Within r²SCAN+rVV10, MnGeSe3 (space group R-3, no. 148) (at a temperature of 600 K) is found to have a median speed (heat carriers along the worst direction) of 1.4 km/s and a median lifetime (heat carriers along the worst direction) of 12 ps.

Within r²SCAN with HSE06 band edges, the gallium vacancy (V_Ga) in Ga7ScN8 (space group Cm, no. 8) (Wyckoff position 4b at (0.34, 0.25, 0.17)) (remark: further charges may be stable) is found to have an emission width at 300 K (electron capture at charge 0) of 0.40 eV.

Re2W2S5Te3 (space group P3m1, no. 156) ((0001)-plane biaxial strain: +1%) was studied in r²SCAN+D3(BJ), where its lattice constant a equals 3.267 Å, its lattice constant c equals 26.29 Å, its density equals 8.767 g/cm³, its mean distance to the nearest neighbour equals 2.513 Å, its shortest distance from Te to its first shell of neighbours equals 2.700 Å and its longest distance from Te to its first shell of neighbours equals 2.773 Å.

Rb2AgInAs2 (space group Ibam) was studied in HSE06, where its computed band gap equals 0.85 eV.

Within r²SCAN+rVV10 with HSE06 band edges, interstitial H in MgCdTeSe (space group R3m) (in the growth that favours it most) is found to have a formation energy with Fermi level at valence band top (charge +1) of 1.22 eV and a formation energy with Fermi level at valence band top (charge -1) of 2.80 eV.

CaIrCu (space group Imma) was studied in r2SCAN, where its plasma frequency equals 4.19 eV, its rms Fermi velocity equals 4.41 ×10⁵ m/s, its resistivity times mean free path equals 13.9 ×10⁻¹⁶ Ω m², its lowest plasma frequency equals 3.03 eV, its highest plasma frequency equals 5.59 eV and its resistivity times mean free path along best axis equals 8.67 ×10⁻¹⁶ Ω m².

Mg2AgAl (space group Amm2) was studied in r2SCAN, where its states at the Fermi level per eV per atom of its element (Ag 4d) equals 0.036 and its states at the Fermi level per eV per atom of its element (Al 3p) equals 0.48.

ZrPb2GeO6 (space group R3m, no. 160) was studied in r2SCAN, where its shear modulus equals 64 GPa and its Young's modulus equals 169 GPa.

Within r²SCAN+rVV10, VMn2S3 (space group Pbcm, no. 57) is found to have a density of 4.34 g/cm³, an energy above competing phases of 6 meV/atom and a cohesive energy of 4.69 eV/atom.

MnYSi (space group P4/nmm, no. 129) was studied in r2SCAN, where its density equals 4.93 g/cm³, its energy above competing phases equals -22 meV/atom, its cohesive energy equals 4.68 eV/atom and its states at Fermi level equals 0.38 per eV per atom.

Within r2SCAN, Y3Pt4Zn2 (space group C2/m) is found to have an elastic constant (C11) of 122 GPa, an elastic constant (C12) of 124 GPa, an elastic constant (C13) of 89.9 GPa, an elastic constant (C22) of 181 GPa, an elastic constant (C23) of 106 GPa and an elastic constant (C33) of 138 GPa.

Within PET-OMat-S (machine-learned potential), HgCd3S2Se2 (space group R3m, no. 160) (+2.25% [0001]/[11-20] shear strain) is found to have a lowest optical phonon at the zone centre (negative if imaginary) of 22.70 cm⁻¹.

Within r2SCAN, the neutral nitrogen vacancy (V_N) in Al3Zr3N (space group Fd-3m, no. 227) is found to have a change of the net moment by a vacancy of 0.00 μB.

Pt2CuAl (space group P4/mmm) was studied in SevenNet-l3i5 (machine-learned potential), where its formation energy equals -0.72 eV per atom.

Within r2SCAN, Ta2Gd2O7Cl2 (space group C2/m, no. 12) is found to have a mean Bader charge (Gd) of 2.19 e, a mean Bader charge (Ta) of 3.03 e, a mean Bader charge (O) of -1.28 e and a mean Bader charge (Cl) of -0.74 e.

AgCuBeGeS4 (space group I-4, no. 82) was studied in CAM-B3LYP+SOC, where its lowest optical phonon at the zone centre (negative if imaginary) equals 76.40 cm⁻¹.

Within PBEsol, Al2PSb (space group Ama2, no. 40) is found to have a formation energy of -0.28 eV per atom.

LiSrB3S6 (space group Cc) was studied in r2SCAN, where its largest Pockels coefficient equals 1.51 pm/V, its largest n3r equals 12.9 pm/V and its largest n3r over the permittivity along the field equals 1.78 pm/V.

Within r²SCAN+U, Mn2(HPO3)F2 (space group Pnma) is found to have an electron mass (along a) of 1.0 m_e, an electron mass (along b) of 1.1 m_e and an electron mass (along c) of 3.2 m_e.

Y2Zn2In (space group P4/mbm) was studied in PBEsol, where its volume equals 21.9 Å³ per atom.

Within HSE06, ZnTiMg (space group P4/nmm, no. 129) (constrained to the MgHfZn lattice) is found to have a lowest optical phonon at the zone centre (negative if imaginary) of 91.70 cm⁻¹.

Within r2SCAN, Hg2CdF6 (space group P42/mnm) is found to have a mean Bader charge (Hg) of 1.36 e, a mean Bader charge (Cd) of 1.53 e and a mean Bader charge (F) of -0.71 e.

NaTbO2 (space group I41/amd) was studied in r2SCAN, where its mean phonon frequency (Na) equals 215 cm-1, its mean phonon frequency (Tb) equals 144 cm-1 and its mean phonon frequency (O) equals 377 cm-1.

HgPu(PO4)2 (space group C2/m) was studied in HSE06, where its computed least direct gap equals 3.12 eV.